| Compound | Functional | Remark | Harmonic phonon specific heat at 500 K [kJ/(kg K)] | Harmonic phonon specific heat at 600 K [kJ/(kg K)] |
|---|---|---|---|---|
| Hf–Nb–Y–O glass (16.6 at.% Hf, 10.1 at.% Nb, 5.9 at.% Y and 67.4 at.% O) | r²SCAN+rVV10 | a learned potential made the glass | 0.403 | 0.417 |
| AsTe glass (atomic ratio As:Te = 33:67) | r²SCAN+rVV10 | a learned potential made the glass | 0.224 | 0.224 |